Calculated properties

crystal, symmetry, method, result
Cu2PO4, P-1, DFT-r2SCAN, mean phonon frequency 426 cm-1; Debye temperature of the mean phonon frequency 818 K; widest phonon gap 258 cm-1; zero point energy 79.3 meV/atom; isochoric specific heat at 298 K 0.552 J/(g K)
Heusler CrRu₂Ge, -, DFT-r2SCAN, mean phonon frequency (Ru) 192 cm-1; mean phonon frequency (Cr) 256 cm-1; mean phonon frequency (Ge) 196 cm-1
Ta₂InBiO₈, No. 2, DFT-r2SCAN, mean phonon frequency (Bi) 98 cm-1; mean phonon frequency (In) 167 cm-1; mean phonon frequency (Ta) 177 cm-1; mean phonon frequency (O) 430 cm-1
C₆H₅O₂N, No. 2, r2SCAN+rVV10, mean phonon frequency (C) 881 cm-1; mean phonon frequency (H) 1630 cm-1; mean phonon frequency (O) 491 cm-1; mean phonon frequency (N) 727 cm-1
Sr2MnO3F, P4/nmm, r2SCAN+U, mean phonon frequency (Sr) 142 cm-1; mean phonon frequency (Mn) 298 cm-1; mean phonon frequency (O) 384 cm-1; mean phonon frequency (F) 183 cm-1
β-TcCl₃, -, r2SCAN+rVV10, mean phonon frequency (Tc) 207 cm-1; mean phonon frequency (Cl) 221 cm-1
V₂CaO₆, No. 15, DFT-r2SCAN, mean phonon frequency (Ca) 214 cm-1; mean phonon frequency (V) 405 cm-1; mean phonon frequency (O) 426 cm-1
Na₂NiV₂O₄F₆·2H₂O, No. 14, r2SCAN+U, mean phonon frequency (Na) 191 cm-1; mean phonon frequency (Ni) 212 cm-1; mean phonon frequency (V) 394 cm-1; mean phonon frequency (O) 444 cm-1; mean phonon frequency (H) 1695 cm-1; mean phonon frequency (F) 303 cm-1
WBrCl3, P-1, r2SCAN+U+rVV10, mean phonon frequency (W) 128 cm-1; mean phonon frequency (Br) 137 cm-1; mean phonon frequency (Cl) 193 cm-1
Ga₂Mn, No. 123, DFT-r2SCAN, mean phonon frequency (Mn) 232 cm-1; mean phonon frequency (Ga) 149 cm-1
Zn₃CdO₄, No. 31, DFT-r2SCAN, mean phonon frequency (Cd) 123 cm-1; mean phonon frequency (Zn) 183 cm-1; mean phonon frequency (O) 434 cm-1
double perovskite InSr₂SbO₆, -, DFT-r2SCAN, mean phonon frequency (Sr) 135 cm-1; mean phonon frequency (In) 185 cm-1; mean phonon frequency (Sb) 248 cm-1; mean phonon frequency (O) 402 cm-1